Computed values

Task: estimate the r2SCAN-L result for monoclinic Sr2HgO2Cl2 (C2/m).
Answer: unit cell volume 311.9 Å³ and number of formula units Z 2

Task: estimate the PBEsol result for cubic Cs2CuAsBr6 (Fm-3m).
Answer: volume of the unit cell 1201 Å³, number of atoms in the cell 40 and volume per atom 30.01 Å³

Q: What does PBEsol give for hexagonal Hf2GaC (hafnium gallium carbide) (P6_3/mmc)?
A: The cell volume V is 127.3 Å³, the number of atoms in the cell is 8 and the volume per atom is 15.91 Å³.

Task: estimate the r2SCAN+U result for monoclinic MgFeGe2O6 (C2/c).
Answer: unit-cell volume (40 atoms) 448.0 Å³

Q: What does PBEsol give for Al5GaP5As (Pmm2)?
A: The unit cell volume is 249.4 Å³ and the number of formula units Z is 1.

Task: estimate the GFN1-xTB (tight binding) result for cubic AlAs (aluminum arsenide) (Pa-3).
Answer: volume of the conventional unit cell (16 atoms) 310.2 Å³ and volume per atom 19.39 Å³

Q: What does r²SCAN give for Sr2Ca8Zn (C2/m)?
A: The unit cell volume is 929.3 Å³ and the number of atoms in the cell is 22.

Q: What does r²SCAN give for tetragonal NaErO2 (sodium erbium oxide) (I4_1/amd)?
A: The cell volume is 212.5 Å³ and the number of formula units Z is 4.